DFT results

formula	symmetry	theory	result
rutile (titanium(IV) oxide)	-	PET-OMat-S (machine-learned potential)	volume of the unit cell 64.21 Å³; number of formula units Z 2
SrZr4Se8	R-3m, no. 166	r2SCAN+rVV10	volume of the unit cell (hexagonal axes, 39 atoms) 1081 Å³
Rh2CdAu3Zn6	I4mm, no. 107	r2SCAN meta-GGA	volume of the unit cell 363.0 Å³; number of formula units Z 2
Gd2LaCo2	R-3	PBE+U	volume of the unit cell (hexagonal axes) 1049 Å³; number of atoms in the cell 45; volume per atom 23.32 Å³
K2Na2IO6	C2/m, no. 12	r2SCAN meta-GGA	volume of the unit cell (22 atoms) 347.6 Å³
BaSr2SiO5	I4/mcm, no. 140	r2SCAN meta-GGA	volume of the unit cell (36 atoms) 535.7 Å³; volume per atom 14.88 Å³
Ti3S4Te2	P3m1, no. 156	HSE06+D3(BJ)	volume of the unit cell 180.9 Å³; number of atoms in the cell 9; volume per atom 20.10 Å³
SiC	P63/mmc	DFT (PBEsol)	volume of the unit cell (Z = 2) 33.42 Å³
CS14	R-3m, no. 166	SevenNet-l3i5+D3(BJ) (machine-learned potential)	volume of the unit cell (hexagonal axes, Z = 3) 1092 Å³
Lu2Au2Sn	P4/mbm, no. 127	r2SCAN meta-GGA	volume of the unit cell 221.9 Å³; number of formula units Z 2; volume per atom 22.19 Å³
CdSnF4	R-3m, no. 166	DFT-LDA	volume of the unit cell (hexagonal axes, 18 atoms) 254.0 Å³; volume per atom 14.11 Å³
Si7Ge	Cm	GFN1-xTB (tight binding)	volume of the unit cell 356.9 Å³; number of formula units Z 2; volume per atom 22.31 Å³
PdAgZnIn	F-43m, no. 216	r2SCAN meta-GGA	volume of the unit cell (Z = 4) 266.4 Å³; volume per atom 16.65 Å³
Ga4Al3Sb2As5	R3m	DFT (PBEsol)	volume of the unit cell (hexagonal axes, 42 atoms) 1030 Å³
Zn3BeAlAsS4	C2, no. 5	r2SCAN meta-GGA	volume of the unit cell (Z = 4) 762.8 Å³
BaScON	Pmmn, no. 59	r2SCAN+rVV10	volume of the unit cell (Z = 2) 131.8 Å³